First-principles data

r²SCAN predicts that MgTa3Ru4 in Pmmm has a Re ε_r at 633 nm wavelength of 16 and an ε″(633 nm) of 26.
r²SCAN gives the (100) surface of VCoP in Pnma (ending in V over Co) a γ_surf of 2.66 J/m^2.
r²SCAN+rVV10 gives amorphous tantalum hafnium oxide (Hf/(Ta+Hf) = 0.2) (remark: a learned potential made the glass; this method failed its lab check; its conductivities tend to be low) a k_AF (T = 100 K) of 0.354 W/m-K, a k_AF (T = 150 K) of 0.473 W/m-K, a k_AF (T = 200 K) of 0.560 W/m-K, a k_AF (T = 250 K) of 0.624 W/m-K, a k_AF (T = 400 K) of 0.734 W/m-K and a k_AF (T = 500 K) of 0.771 W/m-K.
r²SCAN gives ordered Zn4As2.5P0.5 in F-43m a formation energy from the elements of -0.14 eV/atom.
r²SCAN+rVV10 with HSE06 band edges gives the point defect Fe_In in ordered In0.5Al0.5As in R3m (defect formation energy minimized over growth conditions) a midgap formation energy of 0.91 eV.
r²SCAN+rVV10 gives the (001) Ga4GeSb2Te surface in I-42m (outermost layer half a layer of Ga, subsurface 2 Sb, from the bulk band edges) a surface electron affinity of 3.93 eV.
r²SCAN predicts that Ti3N2F2 in R-3m (remark: the magnetic order is undecided) has a largest atom-resolved magnetic moment of 0.46 μB, a net magnetization of 0.19 T, a magnitude of the spin polarisation of the Fermi-level density of states of 52 % and an energy of the lowest non-ferromagnetic order relative to the ferromagnetic state of 0.0 meV per magnetic atom.
r²SCAN gives ordered Ta0.5Nb0.5C in C2/m a mean C-site bond distance (CN = 4) of 2.153 Å.